Simulation summary

When Co<sub>5</sub>Pt<sub>2</sub>Fe<sub>2</sub>Mn in P4mm is calculated with DFT-PBEsol, the unit cell volume (10 atoms) is 118.5 Å³ and the volume per atom is 11.85 Å³.
We ran DFT (r2SCAN) on CsRu2As2 in I4/mmm and found that its unit cell volume is 243.5 Å³ and its number of formula units Z is 2.
When Cs<sub>6</sub>OS<sub>2</sub> in P-3m1 is calculated with DFT-PBEsol, the unit cell volume is 313.4 Å³ and the number of formula units Z is 1.
When MgSiB<sub>4</sub> in P6/mmm is calculated with DFT-PBEsol, the unit cell volume (Z = 1) is 53.40 Å³ and the volume per atom is 8.899 Å³.
We ran DFT (r2SCAN) on LiCe2Cu2Si3 in Cmcm and found that its unit cell volume (32 atoms) is 586.6 Å³.
When Pt<sub>7</sub>Ni<sub>2</sub>Ca<sub>3</sub> in R-3m is calculated with DFT (r2SCAN), the unit cell volume (hexagonal axes, 36 atoms) is 631.4 Å³.
We ran r²SCAN+rVV10 on InBPAs in R3m and found that its unit cell volume (hexagonal axes, Z = 3) is 219.0 Å³ and its volume per atom is 18.25 Å³.
We ran DFT-PBEsol on Hg<sub>6</sub>SeTe<sub>5</sub> in P3m1 and found that its unit cell volume is 405.7 Å³ and its number of formula units Z is 1.
When Sn<sub>4</sub>Mn<sub>4</sub>La<sub>3</sub>Sr in P4/nmm is calculated with DFT (r2SCAN), the unit cell volume is 644.6 Å³ and the number of atoms in the cell is 24.
When TiZrLa<sub>2</sub>Si<sub>2</sub> in P-4m2 is calculated with DFT-PBEsol, the unit cell volume is 137.0 Å³ and the number of formula units Z is 1.
We ran DFT-PBEsol on Ca<sub>2</sub>K<sub>3</sub>F<sub>7</sub> in I4/mmm and found that its unit cell volume (Z = 2) is 426.2 Å³.
We ran r²SCAN+rVV10 on mercurous nitrite in P2<sub>1</sub>/c and found that its unit cell volume (16 atoms) is 256.8 Å³ and its volume per atom is 16.05 Å³.